We ran r2SCAN on tetragonal Zr₂AgZn₂ (P4/mbm, No. 127) and found that its avg. Bader vol. (Zr) is 16.3 Å^3, its avg. Bader vol. (Ag) is 23.1 Å^3 and its avg. Bader vol. (Zn) is 18.0 Å^3.
We ran HSE06 on trigonal NaCaSmBr₆ (P3̄1c, No. 163) (remark: 4f levels left out) and found that its calculated electronic band gap is 5.13 eV.
When hexagonal BaZnSn (P6₃/mmc, No. 194) is calculated with r2SCAN, the interband imaginary permittivity ε″ at 0.5 eV is 7.2, the interband imaginary permittivity ε″ at 0.75 eV is 7.5, the interband imaginary permittivity ε″ at 1 eV is 8.9, the interband imaginary permittivity ε″ at 1.25 eV is 24, the interband imaginary permittivity ε″ at 1.5 eV is 24 and the interband imaginary permittivity ε″ at 2 eV is 11.
When orthorhombic LaZrGa₃ (Cmcm, No. 63) is calculated with r2SCAN, the mean imaginary dielectric constant ε₂ due to interband transitions at wavelengths of 800 to 2500 nm is 25.
When tetragonal TiVIr₂ (P4/mmm, No. 123) is calculated with r2SCAN, the unscreened Drude plasma frequency ħω_p is 4.82 eV, the ħω of the lowest plasmon is 12.90 eV, the solar absorptance at zero transmittance is 40 %, the visible light transmittance of a 10 nm film is 12 % and the mean imaginary dielectric constant ε₂ due to interband transitions at wavelengths of 800 to 2500 nm is 33.
When p-type carriers in monoclinic ZrTi₂Ni₂Pd₂As₄ (Pm, No. 6) is calculated with HSE06+SOC, the maximum power factor per unit relaxation time (PF/τ) at room temperature is 4.4 ×10¹⁰ W/(m K² s), the maximum power factor per unit relaxation time (PF/τ) at 600 K is 6.5 ×10¹⁰ W/(m K² s) and the maximum power factor per unit relaxation time (PF/τ) at 900 K is 5.4 ×10¹⁰ W/(m K² s).
We ran HSE06 on TlIn(PO4)F (Pna21) and found that its heat of formation is -2.08 eV per atom.
We ran r2SCAN+rVV10 on hexagonal cesium platinide (P6₃/mmc, No. 194) and found that its ρ_calc is 7.08 g/cm^3 and its cohesive energy of the solid is 2.65 eV per atom.
When Hf3Mn2Ag (P4/mmm) (at 5 GPa) is calculated with HSEsol, the density of states within about 0.2 eV of the Fermi energy is 0.364 states/eV per atom.
When orthorhombic Y₃Fe (Pnma, No. 62) is calculated with r2SCAN, the per-atom electron population of the occupied Y(4d) states is 2.1, the occupied Y 4d band centre relative to E_F is -1.19 eV, the per-atom electron population of the occupied Fe(3d) states is 6.8 and the occupied Fe 3d band centre relative to E_F is -2.11 eV.
We ran r2SCAN on orthorhombic ScB₂C (Pbam, No. 55) and found that its real part of the dielectric constant at a wavelength of 633 nm is 1.2 and its imaginary part of the dielectric function at 633 nm is 9.0.
When Y2MgNi2 (Cmmm) is calculated with r2SCAN, the per-atom electron population of the occupied Y(4d) states is 2.3, the occupied Y 4d band centre relative to E_F is -1.92 eV, the per-atom electron population of the occupied Ni(3d) states is 8.9 and the occupied Ni 3d band centre relative to E_F is -1.86 eV.